Simulation summary

orthorhombic Cu2ZnSiS4 (#31), Al(Zn) defect, at the allowed chemical potentials that minimize its formation energy by r2SCAN with HSE06 band edges (remark: further charges may be stable) → formation energy with Fermi level in mid gap 0.96 eV
anti-CdCl2-type Cs2O, v(Cs) defect, at the allowed chemical potentials that minimize its formation energy by r2SCAN+rVV10 with HSE06 band edges → formation energy with Fermi level in mid gap 1.01 eV
tetragonal Cd2SnSiP4 (#82), O(P) defect, at the allowed chemical potentials that minimize its formation energy by r2SCAN with HSE06 band edges (remark: further charges may be stable) → formation energy with Fermi level in mid gap 2.25 eV
orthorhombic calcium silver antimonide (CaAgSb) (#62), Sn(Sb) defect, at the allowed chemical potentials that minimize its formation energy by r2SCAN with HSE06 band edges → formation energy with Fermi level in mid gap -0.10 eV
monoclinic Mg2Te2O7 (#8), v(Te) defect, 2a site (0.72, 0, 0.37), in equilibrium with the host's decomposition products by r2SCAN with HSE06 band edges → formation energy with Fermi level in mid gap 5.38 eV
monoclinic Cu3Ga3Te4Se2 (#5), Cu(Ga) defect, Wyckoff 4c, x = 0.21, y = 0.99, z = 0.47, in the chemical potential limit that most favors the defect by r2SCAN+rVV10 with HSE06 band edges → formation energy with Fermi level in mid gap 0.15 eV
tetragonal lithium scandium oxide (LiScO2) (#141), v(Li) defect, at the allowed chemical potentials that minimize its formation energy by r2SCAN with HSE06 band edges → formation energy with Fermi level in mid gap 0.07 eV
monoclinic Cu2MgSiSeS3 (#8), v(Si) defect, at the allowed chemical potentials that minimize its formation energy by r2SCAN with HSE06 band edges (remark: further charges may be stable) → formation energy with Fermi level in mid gap 3.18 eV